First-principles data

- InAlF6 [R-3]: r2SCAN meta-GGA Fröhlich coupling constant α for electrons 3.53, electron-polaron binding energy Eb 217 meV, electron polaron effective mass 1.3 mₑ, mean LO phonon frequency ωLO 59 meV
- Na₂HPO₄ [P2₁/c]: r2SCAN meta-GGA Fröhlich coupling constant α for electrons 3.31, electron-polaron binding energy Eb 203 meV, electron polaron effective mass 1.0 mₑ, mean LO phonon frequency ωLO 59 meV